Simulation summary

| formula | symmetry | functional | result |
|---|---|---|---|
| tetragonal La-In compound LaIn6 | P4/nbm | DFT-PBEsol | cell volume (14 atoms) 369.9 Å³ |
| orthorhombic LuSeF | Cmcm | PET-MAD-S 1.6 (machine-learned potential) | unit-cell volume 245.2 Å³; number of formula units Z 4; volume per atom 20.43 Å³ |
| monoclinic palladium platinum nickel germanide (Pd3Pt2NiGe3) | Pm | MACE-MPA-0 (machine-learned potential) | cell volume 135.2 Å³; number of atoms in the cell 9 |
| Ti2Pd9Zn | P4/mmm | DFT (r2SCAN) | unit cell volume (Z = 1) 176.5 Å³ |